DFT results

r2SCAN+rVV10 predicts that Cs2AgBaCl5 (space group Cmc2_1) has a cell volume per atom of 33.6 Å³ per atom.
r2SCAN+rVV10 predicts that a film of ruthenium (0001) on hafnium carbide (110) has an interlayer distance at the interface of 1.64 Å.
r2SCAN+rVV10 gives Cs6K3AlSb4 (space group P6_3/mmc) a barycentre of the filled part of the Sb 5s band referenced to the valence band edge Ev of -7.76 eV, a number of electrons in occupied 5p states per Sb atom of 4.6 and a barycentre of the filled part of the Sb 5p band referenced to the valence band edge Ev of -0.74 eV.
r2SCAN meta-GGA predicts that La2Ce4O11 (space group P2_1/c) has a density of 6.61 g/cm3, a signed distance to the hull of all other phases (positive above) of -8 meV per atom and a crystal binding energy relative to isolated atoms of 6.95 eV per atom.
r2SCAN meta-GGA gives ω-Hf a relative increase in electrical resistivity with temperature at 300 K of 0.35 % per K, a specific electrical resistance at 77 K of 7.1 μΩ-cm, an electrical resistivity ρ at 300 K of a 8 nm wire oriented along the most favourable of the three axes of 55 μΩ-cm, a 300 K current-weighted mean free path of conduction electrons of 5.1 nm, a Drude lifetime τD at T = 300 K of 11 fs and a Wiedemann–Franz electronic thermal conductivity at 300 K of 20 W/m·K.
r2SCAN meta-GGA predicts that a neutral Al vacancy in GaAl7O12 (space group R-3) (site 6c at 0 0 0.35, Al-rich) has an unrelaxed formation energy E_f of 14.30 eV and a ΔM_tot of 3 μ_B.
r2SCAN meta-GGA gives ZrCo2Cu (space group P4/mmm) a G of 88.3 GPa, a tensile modulus of 226 GPa, a Poisson's ratio of 0.28, a density of 8.67 g/cm3, a bulk modulus under hydrostatic loading of 169 GPa and an elastic anisotropy index Aᵁ of 0.44.
r2SCAN+rVV10 gives a-As0.32Te0.42Se0.26 (remark: a learned potential made the glass; this method failed its lab check; its conductivities tend to be low) an Allen–Feldman thermal conductivity κAF at T = 100 K of 0.123 W/m·K, an Allen–Feldman thermal conductivity κAF at T = 150 K of 0.128 W/m·K, an Allen–Feldman thermal conductivity κAF at T = 200 K of 0.129 W/m·K, an Allen–Feldman thermal conductivity κAF at T = 250 K of 0.130 W/m·K, an Allen–Feldman thermal conductivity κAF at T = 400 K of 0.131 W/m·K and an Allen–Feldman thermal conductivity κAF at T = 500 K of 0.132 W/m·K.